First-principles data

trigonal CaPdIrO6 [P-31c, trigonal], temp. 300 K
functional: DFT-r2SCAN
κL along a in a single 100 nm grain: 8.6 W/(m K)
grain-interior phonon thermal conductivity parallel to b at 100 nm grain size: 8.6 W/(m K)
grain-interior phonon thermal conductivity parallel to c at 100 nm grain size: 2.9 W/(m K)